First-principles data

Q: What does r²SCAN+rVV10 give for Rb₂SiAs₂ (space group No. 72)?
A: The constant-volume heat capacity at 50 K is 58.0 J/(mol K), the constant-volume heat capacity at 100 K is 87.5 J/(mol K), the constant-volume heat capacity at 200 K is 109.5 J/(mol K), the constant-volume heat capacity at 298 K is 117.0 J/(mol K), the constant-volume heat capacity at 600 K is 122.5 J/(mol K) and the constant-volume heat capacity at 1000 K is 124.0 J/(mol K).

Q: What does DFT (r2SCAN) give for YCu2In5 (space group Immm)?
A: The distance to the convex hull is 132 meV per atom, the cohesive energy is 3.15 eV atom⁻¹, the DOS at the Fermi level is 0.30 per eV per atom, the unenhanced Sommerfeld coefficient γ is 5.60 mJ/(mol K²) and the mass density is 7.59 g/cm^3.

Q: What does r²SCAN+rVV10 give for amorphous Ge10Te90 (remark: a learned potential made the glass)?
A: The vibrational entropy at room temperature is 6.11 k_B per atom and the E_ZPE is 17.3 meV per atom.

Q: What does DFT (r2SCAN) give for Ba2Sr2Ag3 (space group C2/m)?
A: The distance to the convex hull is 74 meV per atom, the cohesive energy is 2.49 eV atom⁻¹, the DOS at the Fermi level is 0.71 per eV per atom, the unenhanced Sommerfeld coefficient γ is 11.76 mJ/(mol K²) and the mass density is 4.44 g/cm^3.

Task: estimate the DFT (PBEsol) result for Ba₂TiTaO₆ (barium titanium tantalum oxide) (space group No. 225).
Answer: lowest optical-branch frequency at the BZ center (negative for an imaginary mode) 123.2 cm-1, average linear thermal expansion coefficient at room temperature 7.767 ppm/°C, heat-capacity-weighted average of the mode Grüneisen parameters at room temperature 1.628, heat capacity at room temperature under constant pressure 206.5 J/(mol K) and entropy at 298.15 K 218.1 J/(mol K)

Q: What does PET-MAD, by thermodynamic integration give for Hf₃B₄ (hafnium boride) (space group No. 71)?
A: The uMLIP-predicted melting point is 3057 K, the latent heat of fusion (universal MLIP) is 387.8 kJ/mol and the relative volume change upon melting from a universal machine-learning interatomic potential is 12.4 %.

Task: estimate the DFT (r2SCAN) result for Sc₂InS (scandium indium sulfide) (space group No. 160).
Answer: distance to the convex hull 55 meV per atom, cohesive energy 4.64 eV atom⁻¹, DOS at the Fermi level 0.46 per eV per atom, unenhanced Sommerfeld coefficient γ 4.36 mJ/(mol K²) and mass density 4.68 g/cm^3

Task: estimate the DFT (PBEsol) result for Pd₃PtAs₈ (palladium platinum arsenide) (space group No. 148).
Answer: average linear thermal expansion coefficient at room temperature 8.444 ppm/°C, heat-capacity-weighted average of the mode Grüneisen parameters at room temperature 1.581, heat capacity at room temperature under constant pressure 283.3 J/(mol K) and entropy at 298.15 K 365.6 J/(mol K)

Task: estimate the r²SCAN+U result for LaMnO₄ (lanthanum manganese oxide) (space group No. 141).
Answer: vibrational entropy at 50 K 10.2 J/(mol K), vibrational entropy at 100 K 36.6 J/(mol K), vibrational entropy at 200 K 89.4 J/(mol K), vibrational entropy at 298 K 131.4 J/(mol K), vibrational entropy at 600 K 220.8 J/(mol K) and vibrational entropy at 1000 K 293.4 J/(mol K)

Q: What does DFT (r2SCAN) give for Co₈RuSe₈ (cobalt ruthenium selenide) (space group No. 225)?
A: The distance to the convex hull is 80 meV per atom, the cohesive energy is 4.01 eV atom⁻¹, the DOS at the Fermi level is 0.40 per eV per atom, the unenhanced Sommerfeld coefficient γ is 16.0 mJ/(mol K²) and the mass density is 7.04 g/cm^3.

Q: What does DFT (r2SCAN) give for PuMoN₃ (plutonium molybdenum nitride) (space group No. 11)?
A: The distance to the convex hull is 31 meV per atom, the cohesive energy is 5.63 eV atom⁻¹, the DOS at the Fermi level is 0.13 per eV per atom, the unenhanced Sommerfeld coefficient γ is 1.50 mJ/(mol K²), the mass density is 8.37 g/cm^3 and the ΔH_f (incl. SOC) is -0.984 eV atom⁻¹.

Q: What does r²SCAN+rVV10 give for stannite Cu₂ZnSiTe₄?
A: The vibrational entropy at 50 K is 47.2 J/(mol K), the vibrational entropy at 100 K is 122.4 J/(mol K), the vibrational entropy at 200 K is 233.6 J/(mol K), the vibrational entropy at 298 K is 306.4 J/(mol K), the vibrational entropy at 600 K is 442.4 J/(mol K) and the vibrational entropy at 1000 K is 543.2 J/(mol K).